DFT results

Cu23ZnAs7PoS32 (Cm) by r²SCAN -> Debye mean of the sound speeds 2.92 km/s, highest sound speed in any direction 5.75 km/s, lowest sound speed in any direction 2.39 km/s, acoustic impedance of a polycrystal 23.6 MRayl, least lattice thermal conductivity at 300 K by Cahill's model 0.75 W/(m K)